Simulation summary

We ran r2SCAN on defect chalcopyrite HgAl₂Se₄ (remark: signs depend on the cell's orientation) and found that its electrons' part of the Pockels coefficient (r41) is -3.12 pm/V, its electrons' part of the Pockels coefficient (r63) is -2.90 pm/V, its electrons' part of the Pockels coefficient (r51) is 0.78 pm/V and its electrons' part of the Pockels coefficient (r13) is 0.72 pm/V.
When Pd2AgSe (space group Cmcm) is calculated with r2SCAN, the shear modulus is 20.6 GPa, the Young's modulus is 58.4 GPa, the Poisson ratio is 0.42, the density is 9.63 g/cm³, the hydrostatic bulk modulus is 121 GPa and the universal anisotropy index is 3.7.
We ran r2SCAN on Ca₂RhZrO₆ (space group #14) (600 K) and found that its frequency below which heat is carried in 100 nm grains (50%) is 85 cm-1 and its frequency below which heat is carried in 100 nm grains (90%) is 230 cm-1.
When Zr₄Ni₇Ge₆ (space group #229) is calculated with PET-OMat-S (machine-learned potential) (remark: without LO-TO splitting), the highest zone-center phonon is 261 cm⁻¹.